First-principles data

| Formula | Space group | Case | Theory | Result |
|---|---|---|---|---|
| Ga4SiO8 | C2/m | Mg(i) | the study of a defect (r2SCAN, against HSE06's band edges) | E_f(defect) at E_F = (E_V + E_C)/2 for the most favorable chemical potentials -0.37 eV; interstitial formation energy at mid-gap (elemental reference) -3.33 eV |
| Sr3SbBr3 | Pm-3m | Se(Br) | the study of a defect (r2SCAN, against HSE06's band edges, with one trapped carrier's self-interaction removed) | E_f(defect) at E_F = (E_V + E_C)/2 for the most favorable chemical potentials 0.80 eV |
| CsLaZnTe3 | Cmcm | Li on Zn's site | the study of a defect (r2SCAN, against HSE06's band edges, with one trapped carrier's self-interaction removed) | E_f(defect) at E_F = (E_V + E_C)/2 for the most favorable chemical potentials -0.13 eV |
| CuGeSbI3 | P-3m1 | H(i) | the study of a defect (r2SCAN+rVV10, against HSE06's band edges) | E_f(defect) at E_F = (E_V + E_C)/2 for the most favorable chemical potentials 1.28 eV |